Computed values

Task: estimate the r2SCAN result for tetragonal Ba2Ag3AuZn4 in P-4m2.
Answer: total DOS at the Fermi energy calculated with SOC 0.42 per eV per atom

Task: estimate the r2SCAN result for tetragonal Sc2MgAu in P4/mmm.
Answer: total DOS at the Fermi energy calculated with SOC 0.76 per eV per atom

Q: What does r2SCAN give for hexagonal HfZrAl in P63/mmc?
A: The total DOS at the Fermi energy calculated with SOC is 0.86 per eV per atom and the cohesive energy E_c including the spin-orbit interaction is 5.41 eV atom⁻¹.

Task: estimate the r2SCAN result for Sr6IrIn2 in P21/c.
Answer: total DOS at the Fermi energy calculated with SOC 0.58 per eV per atom

Q: What does r2SCAN give for Ca4Sn5Ge2 in P2/m?
A: The total DOS at the Fermi energy calculated with SOC is 0.36 per eV per atom.

Q: What does r2SCAN give for hexagonal Ce2AuSi3 in P-6m2?
A: The total DOS at the Fermi energy calculated with SOC is 1.06 per eV per atom.

Task: estimate the r2SCAN result for tetragonal W2Rh9Ga in P4/mmm.
Answer: total DOS at the Fermi energy calculated with SOC 0.55 per eV per atom

Task: estimate the r2SCAN result for Hf2Ru5B4 in Pbam.
Answer: total DOS at the Fermi energy calculated with SOC 0.41 per eV per atom and cohesive energy E_c including the spin-orbit interaction 6.74 eV atom⁻¹